First-principles data

BaMg3GeBiI (space group P-3m1)
functional: r²SCAN+rVV10
vacuum level difference across the freestanding monolayer: 0.00 eV